First-principles data

DFT-HSE06 gives Mg₄Se₃Te (#121) a computed smallest valence-to-conduction band separation at the same k-point of 3.30 eV and a computed E_gap with SO coupling of 3.11 eV.
DFT-r2SCAN predicts that LuO₈Se₂Tl (#164) has a computed smallest valence-to-conduction band separation at the same k-point of 4.78 eV and a computed E_gap with SO coupling of 4.63 eV.
DFT-r2SCAN predicts that LiAgO2 (P42/mmc) has a computed smallest valence-to-conduction band separation at the same k-point of 1.48 eV.
DFT-HSE06 gives AlCl₆MgNa (#163) a computed smallest valence-to-conduction band separation at the same k-point of 6.55 eV and a computed E_gap with SO coupling of 6.45 eV.
DFT-HSE06 gives ThAgSbO (P4/nmm) a computed smallest valence-to-conduction band separation at the same k-point of 0.33 eV and a computed E_gap with SO coupling of 0.00 eV.
DFT-HSE06 gives C12H11BrN2O2 (P-1) a computed smallest valence-to-conduction band separation at the same k-point of 3.40 eV and a computed E_gap with SO coupling of 3.40 eV.
DFT-HSE06 predicts that Fe₂Ga₂S₅ (#194) has a computed smallest valence-to-conduction band separation at the same k-point of 1.32 eV.
r2SCAN+rVV10 gives BaMgSe2 (Pnma) a computed smallest valence-to-conduction band separation at the same k-point of 2.06 eV.
DFT-HSE06 predicts that Cl₅PrRb₂ (#62) (remark: 4f levels left out) has a computed smallest valence-to-conduction band separation at the same k-point of 6.16 eV.
r2SCAN+U gives O₆TiV₂ (#136) a computed smallest valence-to-conduction band separation at the same k-point of 0.78 eV.
DFT-HSE06 predicts that CeHgLi₂Se₄ (#10) has a computed smallest valence-to-conduction band separation at the same k-point of 0.97 eV, a computed E_gap with SO coupling of 0.86 eV and a computed min. direct gap (incl. SOC) of 0.86 eV.
B3LYP gives O₄PtW (#11) (ISPIN = 1) a computed smallest valence-to-conduction band separation at the same k-point of 1.94 eV and a D_calc of 4.68 g cm⁻³.